AuCr2Te4 [Fd-3m, No. 227] by r2SCAN+rVV10 -> states at Fermi level with spin-orbit coupling 0.29 per eV per atom
Sr3Pt4As4 [Pmmm] by DFT (r2SCAN) -> states at Fermi level with spin-orbit coupling 0.40 per eV per atom